LiTiSe2 (P-3m1), at 4 GPa
functional: PBEsol+DMFT
maximum PM-phase persistent d-shell moment: 0.295 μB
largest instantaneous d-shell magnetic moment: 1.575 μB
m*/m_band: 1.326

MgZn6Al2 (Immm)
functional: r2SCAN meta-GGA
CIELAB lightness: 93
CIELAB a*: 1
color parameter b*: 0.00
CIELAB chroma C*: 1

BaMgSi (P4/nmm)
functional: r2SCAN+SOC
remark: The undoped crystal's own electrons and holes change the coefficient by 10 μV/K or more up to 10²⁰ per cm³ at 300 K, up to 10²⁰ at 600 K and up to 10²¹ at 900 K, and the second set's often at heavier doping and lower temperature too. Those values hang on the overlap, and on giving electrons and holes the same relaxation time. r2SCAN can close a real gap. HSE06 gives these bands no gap
σa/τ (undoped, 300 K): 36 ×10¹⁸ per Ω m s
σa/τ (undoped, 600 K): 38 ×10¹⁸ per Ω m s
σa/τ (undoped, 900 K): 41 ×10¹⁸ per Ω m s
c-axis electrical conductivity per relaxation time σ/τ of the undoped material at 300 K: 12 ×10¹⁸ per Ω m s
c-axis electrical conductivity per relaxation time σ/τ of the undoped material at 600 K: 12 ×10¹⁸ per Ω m s
c-axis electrical conductivity per relaxation time σ/τ of the undoped material at 900 K: 12 ×10¹⁸ per Ω m s

anatase TiO2, point defect N_{O}
functional: HSE06 hybrid DFT
net spin moment at charge +5: 0 μB
net spin moment at charge -1: 0 μB

Ga2GeTe (I-42d), +3% biaxial strain in the (001) plane, other dimensions held
functional: r2SCAN meta-GGA
remark: without LO-TO splitting
highest optical phonon frequency at Γ: 271 cm^-1

indium(110)/calcium manganite (010) interface
functional: r2SCAN+rVV10
shortest nearest-neighbor distance across the interface: 2.14 Å
interface dipole potential: -2.05 eV

Cu4MnSe4 (I-42m), at 16 GPa
functional: N12
near-Fermi-level density of states (DOS, window half-width ≈ 0.2 eV): 0.312 states/eV per atom
near-EF spin polarization: 99.95 %
largest atomic spin magnetic moment: 2.798 μB

ScAgZrS4 (Imma)
functional: r2SCAN meta-GGA
wavenumber of the lowest-lying optical phonon at the Brillouin zone centre (negative if imaginary): 64.08 cm^-1
average lattice thermal conductivity at 300 K: 2.368 W m-1 K-1
lattice thermal conductivity (κxx + κyy + κzz)/3 at 300 K with one isotope per element: 2.376 W m-1 K-1